First-principles data

[PBEsol] AgCo (space group P4/nmm, No. 129): orbital moment of the most magnetic element = 0.069 μB, Poisson's ratio (Hill average) = 0.343, longitudinal speed of sound in a polycrystal = 4.637 km/s, transverse speed of sound in a polycrystal = 2.265 km/s, elastic Debye temperature = 317.2 K
[r²SCAN] CoTaHfSi2 (space group I-4m2, No. 119) (remark: doubtful): orbital moment of the most magnetic element = 0.055 μB